Zn2SeTe (Pmm2) / DFT (LDA) / computed largest eigenvalue gap in the neighborhood of the Fermi level 0.533 eV / computed E_LUMO − E_HOMO 0.533 eV [observed: ZnSe0.5Te0.5 (alloy, F-43m): band gap 2.3 eV]
breyite (CaSiO3) (P-1), interstitial Si, in the growth that favours it most / r²SCAN with HSE06 band edges / E_form at the VBM (q = +4) -9.87 eV / E_form at the VBM (q = +3) -6.30 eV / E_form at the VBM (q = +2) -4.12 eV / E_form at the VBM (q = +1) 0.94 eV / E_form at the VBM (q = 0) 5.04 eV / E_form at the VBM (q = -1) 9.79 eV